First-principles data

At the r2SCAN level, CoNi14Ir (space group Amm2) shows an on-site magnetic moment m_Co of 2.03 μB and an on-site magnetic moment m_Ir of 0.68 μB.

According to PBEsol, Pb2 Si1 (space group Imma) has a mean density of states in a window of roughly ±0.2 eV centred on E$_F$ of 0.501 states/eV per atom.

According to HSE06, Ti on Al's site in amorphous Al2O3 (mean over sites) (remark: this method missed its lab check; a learned potential made the glass) has a vertical CTL (+1 → 0) vs. VBM of 4.84 eV, a vertical trap depth below the conduction band edge for q = +1 → 0 of 0.63 eV, a vertical CTL (0 → +1) vs. VBM of 1.76 eV, a vertical trap depth below the conduction band edge for q = 0 → +1 of 3.71 eV, a vertical CTL (-1 → 0) vs. VBM of 3.47 eV and a vertical trap depth below the conduction band edge for q = -1 → 0 of 1.99 eV.

At the r2SCAN level, Mg1 O5 Se2 (space group Pbcn) shows a largest phonon frequency in the Brillouin zone of 911 cm^-1, an ω$_{LO}$,max at Γ of 911 cm^-1, a centroid of the phonon DOS of 370 cm^-1, a T$_D$ derived from the average phonon frequency of 710 K, a largest gap in the vibrational density of states (VDOS) of 116 cm^-1 and an E$_{ZPE}$ of 68.8 meV atom⁻¹.

According to r2SCAN+rVV10 shifted to the HSE06 gap, C$_{10}$H$_{10}$AuCl$_5$N$_2$ (space group Ibam) has a calculated absorption onset relative to the band gap of 0.55 eV, a threshold energy for direct absorption of 10 per micrometer of 3.66 eV, an α$_{direct}$ at λ = 589 nm of 0.00 per μm and a limiting efficiency of a 0.5-micrometre-thick solar cell based on the direct absorption spectrum of 2.5 %.

According to LDA, $\mathrm{O_{i}}^{×}$ in B1 In4 Sb5 (space group Cm) (30-atom cell) has a mean density of states in a window of roughly ±0.4 eV centred on E$_F$ of 0.048 states/eV per atom.

At the PBEsol level, Al5 Hf1 (space group Cmmm) (-1% uniaxial strain along [001]) shows a lowest zone-center optical phonon frequency (negative if imaginary) of 144.8 cm^-1.

At the r2SCAN level, Cu1 O5 Se1 (space group P2$_1$2$_1$2$_1$) shows an E(VB) − E(VB−1) in the spin channel of the valence-band maximum of 0.00 eV.